Simulation summary

| Formula | Symmetry | Method | Remark | Volume scaling exponent of the magnetic moment | Inverse volume compressibility [GPa] |
|---|---|---|---|---|---|
| Tb6FeBi2 | P-62m | r2SCAN+rVV10 | 4f moments left out | 0.78 | 59.2 |